First-principles data

formula	space group	method	remark	magnetic moment [μB per formula unit]
RbMgPuBr6	P-31c	r2SCAN+U	-	5.00
MnCoNi6	P4/mmm	GGA-PBEsol	-	8.89
AgFeI4	I-4	PBEsol+SOC	not the ground state	4.90
RuTeSe	P2_13	r2SCAN meta-GGA	-	0.00
Na2PtCuAl4Ge2	I4/mmm	r2SCAN meta-GGA	-	0.00
SrMnSb2	Pnma	r2SCAN+rVV10	-	0.00
Sc2PtAuSnSb	Pmm2	HSE06 hybrid DFT	-	0.00
OsReO4	P2_12_12	r2SCAN meta-GGA	-	0.00
CeHf2MoO8	Cmmm	r2SCAN+U	-	0.00
rock-salt NpBi	-	r2SCAN meta-GGA	-	3.99
HgTh2N2Te2	P42/nmc	HSE06 hybrid DFT	-	0.00
NaReF6	R-3m	GGA-PBEsol	another spin order may be lower	2.0